C$_{13}$H$_{18}$ClNO in P$\bar{1}$, no. 2; r²SCAN+rVV10; quadrupole coupling size (N) 6.64 MHz; highest NQR line (N) 6.11 MHz; field gradient Vzz (Cl) 50.6 ×10²¹ V/m²; field gradient's asymmetry (Cl) 0.02; quadrupole coupling size (Cl) 100 MHz; highest NQR line (Cl) 50.0 MHz
Hf$_5$Si$_4$ in P4$_1$2$_1$2, no. 92, 600 K; DFT (r2SCAN) (remark: metallic, and in good metals electrons carry most of the heat; the lattice part leaves out scattering by electrons, so may be too high); lattice thermal conductivity (a) 4.6 W/(m K); lattice thermal conductivity (b) 4.6 W/(m K); lattice thermal conductivity (c) 3.6 W/(m K)
K$_2$CuH$_2$F$_8$ in P2$_1$/c, no. 14; DFT (r2SCAN); quadrupole coupling size (Cu) 50.9 MHz; highest NQR line (Cu) 25.5 MHz; field gradient Vzz (H) 2.63 ×10²¹ V/m²; field gradient's asymmetry (H) 0.02; quadrupole coupling size (H) 0.182 MHz; highest NQR line (H) 0.137 MHz
La$_2$NiCoO$_6$ in R$\bar{3}$, no. 148, 300 K; r²SCAN+U; frequency below which heat is carried in 100 nm grains (50%) 95 cm-1; frequency below which heat is carried in 100 nm grains (90%) 391 cm-1